Computed values

We ran r2SCAN on Li3EuCu5 (R-3m) and found that its net moment is 7.32 μB/formula unit.
We ran r²SCAN+rVV10 on TlCuTe (Pnma) and found that its total magnetic moment is 0.00 μB/formula unit.
We ran r2SCAN on NaTlRuF6 (P312) and found that its total magnetization per formula unit is 2.00 μB.
We ran HSE06 on SrMg2(PO4)2 (P-3) and found that its magnetic moment is 0.00 μB/formula unit.
When CoMn (P4/mmm) is calculated with HSE06 (remark: other calculations of this phase find no net moment), the net moment is 1.77 μB/formula unit.
We ran r2SCAN on BaVS3 (C2221) (remark: another spin order may be lower) and found that its net magnetic moment is 0.95 μB per formula unit.
We ran r²SCAN+rVV10 on stannite-type Cu2HgGeTe4 and found that its net magnetic moment is 0.00 μB per formula unit.
We ran r²SCAN+U on Mn2CrCl6 (C2/m) (remark: the magnetic order is undecided) and found that its total magnetic moment per formula unit is 0.00 μB.
When Ba9Sn11O30 (P1) is calculated with r2SCAN, the magnetic moment is 0.00 μB per formula unit.
We ran r²SCAN+rVV10 on NaZnBi6 (R3m) and found that its net magnetic moment is 0.00 μB per formula unit.
When W5Ni2Rh2Ir7 (Pm) is calculated with r2SCAN, the total magnetic moment is 0.00 μB per formula unit.
We ran r2SCAN on KLaTe2 (R-3m) and found that its net magnetic moment is 0.00 μB per formula unit.
We ran r2SCAN on CsTl2F7 (I4/mmm) and found that its magnetic moment is 0.00 μB per formula unit.
When L12 Pt3Fe (Pm-3m) is calculated with r2SCAN (remark: not the ground state), the net magnetic moment is 4.72 μB/formula unit.
We ran r2SCAN on Li2BiCu4O8 (I4/mmm) and found that its magnetic moment is 0.00 μB per formula unit.
We ran r²SCAN+U on Li3MnF5 (P-1) and found that its total magnetic moment per formula unit is 0.00 μB.
When KMnS2 (C2/c) is calculated with revPBE (remark: other calculations of this phase find no net moment), the total magnetic moment is 2.0 μB per formula unit.
We ran r²SCAN+rVV10 on Mg3CdTa2O9 (P3) and found that its magnetic moment is 0.00 μB/formula unit.
When Na3Y4AgSe2S6 (R-3m) is calculated with r2SCAN, the total magnetic moment is 0.00 μB per formula unit.
When Tb3Cu2Ge4 (C2/m) is calculated with r2SCAN (remark: 4f moments left out), the total spin moment is 0.00 μB/formula unit.
When Mo3C2 (Cmcm) is calculated with r2SCAN, the total spin moment is 0.00 μB per formula unit.
When Li2AgSiO4 (P42/m) is calculated with r2SCAN, the net magnetic moment is 0.00 μB/formula unit.
We ran r2SCAN on NaPtAs (Cmcm) and found that its total magnetic moment per formula unit is 0.00 μB.
We ran r2SCAN on WNi2Ir (Cmcm) and found that its net moment per formula unit is 0.00 μB.
We ran r2SCAN on YMg2Co (Cmcm) and found that its total spin moment is 0.00 μB/formula unit.
When LiGdSi (P-62m) is calculated with PBE, the net moment per formula unit is 0.00 μB.
When Zn4PSeSBr (I-4) is calculated with r2SCAN, the magnetic moment per formula unit is 0.00 μB.
We ran r²SCAN+rVV10 on half-Heusler ZrNiGe (F-43m) and found that its magnetic moment per formula unit is 0.00 μB.
We ran r2SCAN on Pt4SeS3 (P-4m2) and found that its net magnetic moment is 0.00 μB/formula unit.
We ran LDA on Ni3Cu (Imm2) and found that its net magnetic moment is 1.54 μB per formula unit.
When BaPbV2Se6 (P-6m2) is calculated with PBEsol (remark: another spin order may be lower), the net moment per formula unit is 1.73 μB.
We ran r²SCAN+U on Mn6VO12 (R-3) and found that its net magnetic moment is 23.00 μB/formula unit.